Computed values

MgNiO₂ (I4₁/amd) was studied in r2SCAN+U and HSE06, where its εs equals 10.3.
TlRh(CO3)2 (R-3) was studied in r²SCAN, where its average atomic basin volume of thallium from Bader analysis equals 31.4 Å^3, its average atomic basin volume of rhodium from Bader analysis equals 12.0 Å^3, its average atomic basin volume of carbon from Bader analysis equals 3.2 Å^3 and its average atomic basin volume of oxygen from Bader analysis equals 13.1 Å^3.
cubic BAs (F-43m) (+2% uniaxial strain along [001]) was studied in r²SCAN, where its lowest zone-center optical phonon frequency (negative if imaginary) equals 688.2 cm^-1, its average lattice thermal conductivity at 300 K equals 1336 W/m·K, its in-plane (⊥ c) lattice thermal conductivity at 300 K equals 1329 W/m·K, its κL,c(300 K) equals 1349 W/m·K and its average κL at 300 K (isotopically pure) equals 1562 W/m·K. Measurements on BAs (zincblende, F-43m) find a thermal conductivity of 1000 W/(m K) (single crystal, grown by chemical vapor transport). Measurements on unstrained BAs (cubic, F-43m) find a thermal conductivity of 1300 W/(m K). Measurements on unstrained BAs (zincblende, F-43m) find a thermal conductivity of 11.4 W/(cm K).
RbInS₂ (I4/mcm) was studied in r2SCAN+rVV10, where its bulk-to-shear modulus ratio equals 1.67, its longitudinal wave velocity equals 3.57 km/s, its transverse sound velocity equals 2.06 km/s, its average acoustic velocity equals 2.29 km/s, its θD equals 228 K and its lower limit of lattice thermal conductivity equals 0.48 W/m·K.
PdPtAuB (R3m) was studied in r²SCAN, where its shear modulus of elasticity equals 40.8 GPa, its Young's modulus equals 113 GPa, its ν equals 0.39, its density equals 14.7 g cm⁻³, its bulk modulus under hydrostatic loading equals 165 GPa and its universal elastic anisotropy index equals 0.60.
Within r²SCAN, RbLiHo2O4 (Cmcm) is found to have a hole effective mass along c of 2.3 m_0, a hole effective mass along [100] of 5.0 m_0 and a b-axis hole effective mass of 19 m_0.
P6/mmm YSi2(10-11) on C2/c Ta2O5(100) was studied in r2SCAN+rVV10, where its shortest nearest-neighbour distance across the interface equals 2.30 Å and its dipole-induced potential shift at the interface equals -0.37 eV.
BaP2 (C2/m) was studied in r2SCAN+rVV10 shifted to the HSE06 gap, where its n(589 nm) at 11° from c equals 1.42, its refractive index n along [010] at λ = 589 nm equals 2.41 and its refractive index at 589 nm in a direction 22° from the a axis equals 2.55.
A (110) film of MgTiZn2 (about 9 Å thick) was studied in GGA-PBEsol, where its a-axis length equals 4.453 Å, its lattice parameter b equals 6.298 Å, its average nearest-neighbor distance equals 2.665 Å and its thickness excluding van der Waals radii equals 7.187 Å.
The (1 0 0) surface plane of Cd₂ZnO₃ (Imm2) (Cd₂ZnO₃-terminated, with Cd₂ZnO₃ beneath, from the bulk band edges) was studied in r²SCAN, where its surface ionization potential equals 5.79 eV.
Within r2SCAN+U+rVV10, KMnBr₂F (P4/mmm) is found to have a mean atomic volume of 24.1 Å3/atom.
Within r2SCAN+rVV10 with HSE06 band edges, oxygen-site nitrogen in C₁₂H₆Li₂O₄ (P2₁/c) (site 4e at 0.08 0.04 0.69, in equilibrium with the phases into which the crystal would decompose) is found to have a formation energy in the +1 charge state with the Fermi level at the valence band maximum of 3.60 eV, a formation energy in the 0 charge state with the Fermi level at the valence band maximum of 2.72 eV and a formation energy in the -1 charge state with the Fermi level at the valence band maximum of 5.40 eV.